{"compound": "chalcopyrite AgInS2", "space_group": "I-42d", "method": "r2SCAN", "formation energy from the elements [eV atom⁻¹]": -0.59}
{"compound": "ZnCd3Ge4O12", "space_group": "R-3", "method": "r2SCAN", "formation energy from the elements [eV atom⁻¹]": -1.66}
{"compound": "CsSbO3", "space_group": "R-3", "method": "r2SCAN", "formation energy from the elements [eV atom⁻¹]": -1.71}
{"compound": "double perovskite NbCoSr2O6", "space_group": "Fm-3m", "method": "r2SCAN+U", "formation energy from the elements [eV atom⁻¹]": -2.80}
{"compound": "BeFeRbAs2", "space_group": "Pmmn", "method": "r2SCAN+rVV10", "formation energy from the elements [eV atom⁻¹]": -0.39}
{"compound": "Rb3Pt4Tl3", "space_group": "Cmmm", "method": "r2SCAN", "formation energy from the elements [eV atom⁻¹]": -0.17}
{"compound": "BiBaK", "space_group": "F-43m", "method": "vdW-DF-cx", "formation energy from the elements [eV atom⁻¹]": -0.70}
{"compound": "Zn6MgO7", "space_group": "Imm2", "method": "LDA", "formation energy from the elements [eV atom⁻¹]": -2.02}